Computed values

r²SCAN+U+rVV10 predicts that K₃AgMn₂Br₉ in P3̄m1 has an E_hull of 48 meV per atom, an electronic density of states at the Fermi level N(EF) of 0.13 per eV per atom, a band value of the electronic specific heat coefficient of 4.5 mJ/(mol K²) and a theoretical density of 3.93 g/cm³.

r²SCAN predicts that Hf₄GaAlC₂ in P6̄m2 has an E_hull of 27 meV per atom, a cohesive energy per atom of 6.70 eV/atom, an electronic density of states at the Fermi level N(EF) of 0.27 per eV per atom, a band value of the electronic specific heat coefficient of 5.12 mJ/(mol K²), a theoretical density of 10.58 g/cm³ and a formation energy per atom including spin-orbit coupling of -0.810 eV/atom.

r²SCAN predicts that La₇Co₂In₂ in Cmmm has an E_hull of 119 meV per atom, a cohesive energy per atom of 3.99 eV/atom, an electronic density of states at the Fermi level N(EF) of 1.01 per eV per atom, a band value of the electronic specific heat coefficient of 26.2 mJ/(mol K²) and a theoretical density of 6.37 g/cm³.

r²SCAN+rVV10 gives NaAg₂OsBr₈ in P2/m an E_hull of 19 meV per atom, a cohesive energy per atom of 2.86 eV/atom, an electronic density of states at the Fermi level N(EF) of 0.29 per eV per atom, a band value of the electronic specific heat coefficient of 8.4 mJ/(mol K²), a theoretical density of 5.43 g/cm³ and a formation energy per atom including spin-orbit coupling of -0.537 eV/atom.